Simulation summary

## ThRh2B2 (space group Fddd)
DFT (r2SCAN) results
cell volume: 592.8 Å³
number of atoms in the cell: 40

## 2H-WSe2
rev-vdW-DF2 results
cell volume (6 atoms): 123.4 Å³

## In2Cu (space group C2/c)
hybrid DFT (HSE06) results
cell volume: 247.9 Å³
number of atoms in the cell: 12

## SrMg2P2 (space group I4/mmm)
PET-MAD-S 1.6 (machine-learned potential) results
cell volume: 226.3 Å³
number of atoms in the cell: 10
volume per atom: 22.63 Å³

## LaTiPd2 (space group P4/mmm)
MACE-MPA-0 (machine-learned potential) results
cell volume (Z = 1): 78.86 Å³
volume per atom: 19.71 Å³

## Y2GaAl4Si (space group Amm2)
DFT (r2SCAN) results
cell volume (16 atoms): 304.0 Å³

## Mg3HfZr2Ir3Al3 (space group Imm2)
vdW-DF3-opt1 results
cell volume (Z = 2): 392.7 Å³

## RbZnSb (space group F-43m)
DFT (LDA) results
cell volume (Z = 4): 342.1 Å³
volume per atom: 28.51 Å³

## HfTiSnO6 (space group P312)
DFT (r2SCAN) results
cell volume: 103.0 Å³
number of atoms in the cell: 9
volume per atom: 11.45 Å³

## MnCuGa (space group P63/mmc)
hybrid DFT (HSE06) results
remark: doubtful
cell volume (Z = 2): 87.77 Å³

## LaNi2Ge2 (space group I4/mmm)
DFT (PBE) results
cell volume: 176.4 Å³
number of atoms in the cell: 10

## Mg4GeHfO8 (space group P3m1)
DFT (PBEsol) results
cell volume: 161.9 Å³
number of formula units Z: 1

## Rb2MnPdBr6 (space group Fm-3m)
r²SCAN+U+rVV10 results
cell volume (Z = 4): 1169 Å³

## Ac2NiPdO6 (space group R-3)
r²SCAN+U results
cell volume (hexagonal axes): 383.4 Å³
number of formula units Z: 3

## Tl2RhW3O12 (space group C2/m)
DFT (r2SCAN) results
cell volume: 536.0 Å³
number of formula units Z: 2

## WPO4 (space group I41/a)
DFT (PBEsol) results
cell volume (Z = 4): 225.5 Å³